Task: estimate the r2SCAN meta-GGA result for NiPd₄ (I4/mmm).
Answer: Ni local moment 1.11 Bohr magnetons